First-principles data

Ti₈N₉ (C2/m, No. 12); DFT-r2SCAN; total magnetic moment per formula unit 0.00 μB
AgGa3Cr8Se16 (P-4m2); DFT-r2SCAN; total magnetic moment per formula unit 25.39 μB
La₃AlSi₂ (Pnma, No. 62); DFT-r2SCAN; total magnetic moment per formula unit 0.00 μB
Tm₅In₃ (P6₃/mcm, No. 193); DFT-r2SCAN (remark: 4f moments left out); total magnetic moment per formula unit 0.00 μB
Sr₂CaTeO₆ (P2₁/c, No. 14); DFT-PBEsol; total magnetic moment per formula unit 0.00 μB
EuPb₂Bi (P4/mmm, No. 123); r2SCAN+rVV10; total magnetic moment per formula unit 0.00 μB
B20 MnSi (P213); DFT-PBEsol; total magnetic moment per formula unit 0.94 μB
Ti₃Co₂Si₃ (Cmcm, No. 63); DFT-PBE; total magnetic moment per formula unit 0.00 μB
ThCoSi (P4/nmm); r2SCAN+rVV10; total magnetic moment per formula unit 1.2 μB
CrPt₁₁Ge₂₄ (P2/m, No. 10); DFT-r2SCAN; total magnetic moment per formula unit 0.00 μB
LiNi4Al8 (I4/mmm); r2SCAN+rVV10; total magnetic moment per formula unit 0.00 μB
ZrGeP₄ (I4/mcm, No. 140); r2SCAN+rVV10; total magnetic moment per formula unit 0.00 μB
Nb₂Fe (I4/mmm, No. 139); vdW-DF-C09; total magnetic moment per formula unit 0.79 μB
Sr₂V₃Ir (P6₃/mmc, No. 194); DFT-PBE; total magnetic moment per formula unit 0.00 μB
Ti3Te5 (P-1); r2SCAN+rVV10; total magnetic moment per formula unit 1.09 μB
LaPd₂Ga₂ (I4/mmm, No. 139); DFT-r2SCAN; total magnetic moment per formula unit 0.00 μB
HoPt₂Ge₂ (P4/nmm, No. 129); DFT-PBE (remark: 4f moments left out); total magnetic moment per formula unit 0.00 μB
Sc₃AsS₃ (P4₁, No. 76); DFT-r2SCAN; total magnetic moment per formula unit 0.00 μB
MnV₂N₃ (Cmcm, No. 63); DFT-r2SCAN; total magnetic moment per formula unit 0.00 μB
Zr₂TcTl (Fm3̄m, No. 225); DFT-r2SCAN; total magnetic moment per formula unit 0.00 μB
Mn2Al5 (P4/mbm); DFT-r2SCAN; total magnetic moment per formula unit 4.77 μB
Sc₂TcAg₂ (P4/mmm, No. 123); DFT-r2SCAN (remark: the magnetic order is undecided); total magnetic moment per formula unit 0.00 μB
Mn3Ge (Pm-3n); DFT-r2SCAN (remark: the magnetic order is undecided); total magnetic moment per formula unit 0.00 μB
Mg₂NbS₂F₃ (P6̄m2, No. 187); DFT-r2SCAN; total magnetic moment per formula unit 0.00 μB
PrCu4Ag (F-43m); DFT-r2SCAN (remark: 4f moments left out); total magnetic moment per formula unit 0.00 μB
Pr₂HoTaN₄ (C2/c, No. 15); DFT-PBEsol (remark: 4f moments left out); total magnetic moment per formula unit 0.00 μB
Rb₂MnF₅ (P4/mmm, No. 123); DFT-r2SCAN (remark: not the ground state); total magnetic moment per formula unit 4.0 μB
Li₂PdS₂ (Immm, No. 71); DFT-r2SCAN; total magnetic moment per formula unit 0.00 μB
RbLiMg₂F₆ (P3̄1m, No. 162); DFT-r2SCAN; total magnetic moment per formula unit 0.00 μB
TlAu₂GaS₄ (I4̄, No. 82); HSE06+D3; total magnetic moment per formula unit 0.00 μB
SrLa₈Co₂ (C2/m, No. 12); DFT-r2SCAN; total magnetic moment per formula unit 0.00 μB
PuTa₃O₁₀ (Fddd, No. 70); DFT-r2SCAN; total magnetic moment per formula unit 3.00 μB